Simulation summary

Within r²SCAN, Pd<sub>6</sub>Te<sub>5</sub>Se (P-62m) is found to have a net magnetic moment of 0.00 μB per formula unit.

Within r2SCAN+U, Cu3Co4O12 (Im-3) is found to have a magnetic moment per formula unit of 3.00 μB.

Mn<sub>3</sub>Co<sub>11</sub>Si<sub>2</sub> (Pm-3m) was studied in r²SCAN, where its net moment equals 28.86 μB/formula unit.

Sr<sub>4</sub>Fe<sub>3</sub>MoO<sub>12</sub> (Im-3m) was studied in r2SCAN+U, where its total magnetic moment equals 0.00 μB per formula unit.

Within r2SCAN+rVV10, Bi24RuSb7S48 (P1) (remark: the magnetic order is undecided) is found to have a net magnetic moment of 1.00 μB/formula unit.

Pu<sub>2</sub>Ir<sub>3</sub>Al (R-3m) was studied in r²SCAN, where its net magnetic moment equals 0.00 μB per formula unit.

Cr5Al2C3 (R-3m) was studied in r²SCAN, where its net moment equals 0.00 μB/formula unit.

Within r2SCAN+D4, Bi<sub>4</sub>GeSe<sub>4</sub> (P-3m1) is found to have a net magnetic moment of 0.00 μB/formula unit.

CsCl-type VFe was studied in LDA, where its net magnetic moment equals 0.74 μB/formula unit.

K<sub>2</sub>PdIF<sub>3</sub> (Amm2) was studied in r²SCAN, where its net magnetic moment per f.u. equals 0.00 μB.

Within PBE, LaRuB<sub>2</sub> (Pnma) is found to have a total spin moment of 0.00 μB/formula unit.

Within r²SCAN, SrHfO<sub>3</sub> (Im-3) is found to have a net magnetic moment per f.u. of 0.00 μB.

Within r2SCAN+rVV10, SrCrC (P4/nmm) is found to have a total spin moment per formula unit of 0.00 μB.

Within r²SCAN, Fe<sub>3</sub>SbO<sub>4</sub>F<sub>3</sub> (R32) is found to have a total magnetic moment per formula unit of 0.00 μB.

Within r2SCAN+rVV10, Be4As2O (I-42d) is found to have a total spin moment of 0.00 μB/formula unit.

Mn<sub>3</sub>Pd<sub>4</sub>Sn (Im-3m) was studied in r²SCAN, where its total spin moment equals 0.00 μB/formula unit.

Within r²SCAN, Sc<sub>3</sub>O<sub>4</sub> (C2/c) is found to have a net moment of 0.00 μB/formula unit.

ScSiO<sub>3</sub> (P-31m) was studied in r²SCAN, where its magnetic moment equals 0.00 μB per formula unit.

Nb<sub>10</sub>Mo<sub>2</sub>C<sub>11</sub> (Cm) was studied in r²SCAN, where its magnetic moment equals 0.00 μB/formula unit.

Zn<sub>3</sub>InFeO<sub>6</sub> (R3m) was studied in EV93 (remark: other calculations of this phase find no net moment), where its net magnetisation equals 2.77 μB per formula unit.

Fr<sub>2</sub>Mn<sub>2</sub>Br<sub>5</sub>Cl (Amm2) was studied in PBEsol (remark: not the ground state), where its total spin moment per formula unit equals 10.0 μB.

Within r2SCAN+D4, C<sub>4</sub>H<sub>2</sub>O<sub>2</sub>SCl<sub>2</sub> (C2/c) is found to have a total spin moment per formula unit of 0.00 μB.

MnFeB<sub>2</sub> (P2<sub>1</sub>/m) was studied in r²SCAN, where its total spin moment equals 4.18 μB per formula unit.

Within r²SCAN, Li<sub>2</sub>O (P4<sub>2</sub>/mnm) is found to have a total magnetic moment per formula unit of 0.00 μB.